Calculated properties

r2SCAN gives Ca2PtSe (space group P4/mmm) a unit cell volume (Z = 1) of 102.0 Å³.
r2SCAN predicts that L12 TiNi3 (space group Pm-3m) has a unit cell volume (Z = 1) of 45.65 Å³.
r2SCAN gives CsMnFeSb2 (space group Cmmm) a unit cell volume (Z = 8) of 1214 Å³.
r2SCAN+rVV10 gives monoclinic Bi$_{7}$MoO$_{8}$(NO$_{3}$)$_{8}$ (space group No. 8) a unit cell volume of 1225 Å³ and a number of atoms in the cell of 96.
PBEsol+D3(BJ) predicts that tetragonal PbCa$_{2}$NP (space group No. 123) has a unit cell volume of 101.8 Å³ and a number of formula units Z of 1.
MACE-MPA-0 (machine-learned potential) predicts that orthorhombic HgSnBi$_{2}$ (space group No. 59) has a unit cell volume of 241.3 Å³, a number of formula units Z of 2 and a volume per atom of 30.17 Å³.
SevenNet-l3i5+D3(BJ) (machine-learned potential) gives rhombohedral Cd$_{6}$HgSe$_{3}$Te$_{4}$ (space group No. 160) a unit cell volume (hexagonal axes) of 1351 Å³ and a number of formula units Z of 3.
PET-OMat-S (machine-learned potential) gives tetragonal ordered Ba$_{0.5}$Ca$_{0.5}$MnO$_{3}$ (space group No. 123) (remark: not the ground state) a unit cell volume of 119.2 Å³, a number of atoms in the cell of 10 and a volume per atom of 11.92 Å³.
r2SCAN gives RbLi6SbO6 (space group R-3m) a unit cell volume (hexagonal axes) of 427.1 Å³ and a number of formula units Z of 3.
HSE06 gives monoclinic MgPbSSe (space group No. 10) a unit cell volume (Z = 2) of 187.0 Å³.
BEEF-vdW gives MgScY (space group I4mm) a unit cell volume (Z = 2) of 158.4 Å³.
LDA gives tetragonal RuCoGa$_{2}$ (space group No. 123) a unit cell volume (Z = 1) of 49.04 Å³ and a volume per atom of 12.26 Å³.
r2SCAN gives rhombohedral Pb$_{4}$ZnSe$_{3}$Te$_{2}$ (space group No. 166) a unit cell volume (hexagonal axes) of 874.1 Å³ and a number of formula units Z of 3.
MACE-MPA-0 (machine-learned potential) predicts that BaCdLa2O5 (space group Immm) has a unit cell volume (Z = 2) of 311.9 Å³.
PBEsol predicts that tetragonal LiSrN (space group No. 131) has a unit cell volume (Z = 2) of 105.6 Å³.
r2SCAN gives monoclinic Sn$_{3}$GeSi$_{3}$ (space group No. 8) a unit cell volume of 735.5 Å³ and a number of atoms in the cell of 28.
r2SCAN predicts that tetragonal U$_{2}$PdC$_{2}$ (space group No. 139) (remark: doubtful) has a unit cell volume of 159.3 Å³ and a number of formula units Z of 2.
PET-OMat-S (machine-learned potential) predicts that trigonal RuCo$_{3}$Ni$_{2}$ (space group No. 156) has a unit cell volume of 68.80 Å³ and a number of formula units Z of 1.
PET-OMAD-S (machine-learned potential) predicts that CaMg3O4 (space group Cmmm) has a unit cell volume (Z = 2) of 167.3 Å³.
r2SCAN+rVV10 predicts that monoclinic Li$_{3}$(SO$_{3}$)(OH) (space group No. 11) has a unit cell volume of 180.9 Å³ and a number of atoms in the cell of 18.
r2SCAN predicts that hexagonal YGa$_{2}$ (space group No. 191) has a unit cell volume of 62.41 Å³ and a number of formula units Z of 1.
MACE-MPA-0 (machine-learned potential) gives tetragonal Ta$_{2}$RuCo (space group No. 123) (remark: not the ground state) a unit cell volume of 60.63 Å³ and a number of formula units Z of 1.
PBEsol gives tetragonal AuAlI$_{4}$ (space group No. 82) a unit cell volume of 448.6 Å³, a number of atoms in the cell of 12 and a volume per atom of 37.39 Å³.
MACE-MPA-0 (machine-learned potential) predicts that orthorhombic sodium metasilicate (space group No. 36) has a unit cell volume of 320.5 Å³ and a number of atoms in the cell of 24.
r2SCAN gives Mg6PAs3 (space group R-3m) a unit cell volume (hexagonal axes, 30 atoms) of 687.2 Å³.
r2SCAN+rVV10 predicts that SnO (space group Cmcm) has a unit cell volume of 171.4 Å³, a number of atoms in the cell of 8 and a volume per atom of 21.42 Å³.
SevenNet-0 (machine-learned potential) gives PuPd2 (space group Fd-3m) a unit cell volume of 502.3 Å³ and a number of atoms in the cell of 24.
HSEsol gives rhombohedral Rh$_{2}$PtNiAl$_{4}$ (space group No. 166) a unit cell volume (hexagonal axes) of 309.3 Å³ and a number of atoms in the cell of 24.
PET-OMat-S+D3(BJ) (machine-learned potential) gives indium(III) nitride a unit cell volume of 63.00 Å³ and a number of formula units Z of 2.
r2SCAN predicts that monoclinic ZrMnP (space group No. 11) has a unit cell volume of 270.2 Å³, a number of atoms in the cell of 18 and a volume per atom of 15.01 Å³.
HSE06 gives orthorhombic Ca$_{2}$CoO$_{3}$ (space group No. 71) a unit cell volume of 147.3 Å³ and a number of atoms in the cell of 12.
LDA predicts that triclinic MgIn$_{2}$Se$_{3}$S (space group No. 1) has a unit cell volume (Z = 1) of 185.1 Å³.